Compound	Space group	Theory	ΔEf [eV per atom]
SrAgIn	P-62m	vdW-DF2	-0.44
FeNi12Ag3	P4/mmm	DFT-PBEsol	0.15